DFT results

Compound & Symmetry & Method & Remark & Result \\
\hline
tetragonal TaSc2Mg2 & I4/mmm, no. 139 & DFT-PBEsol & - & volume of the conventional unit cell 213.6 Å³; number of formula units Z 2; volume per atom 21.36 Å³ \\
Rb2KGdCl6 & Fm-3m & PBE+U & - & conventional cell volume (Z = 4) 1455 Å³ \\
fluorite-type SrCl2 & - & DFT (r2SCAN) & - & unit cell volume 342.2 Å³; number of formula units Z 4; volume per atom 28.52 Å³ \\
β-BiAsO4 & - & r2SCAN+D3(BJ)-ATM & - & cell volume (24 atoms) 301.6 Å³ \\
monoclinic InAg4Au & Pm, no. 6 & hybrid DFT (HSE06) & - & volume of the conventional unit cell (6 atoms) 110.2 Å³ \\
cubic InCu6O8 & Fm-3m, no. 225 & vdW-DF3-opt1 & - & volume of the conventional unit cell 762.5 Å³; number of formula units Z 4 \\
monoclinic Pb3P2O8 & C2/m, no. 12 & rev-vdW-DF2 & doubtful: it relaxed to a cell whose proportions differ from the given one's by over 8% & unit cell volume (Z = 2) 352.9 Å³ \\
orthorhombic Au4Sc2HgAgSi4 & Imm2, no. 44 & DFT (r2SCAN) & - & unit cell volume (Z = 2) 433.5 Å³ \\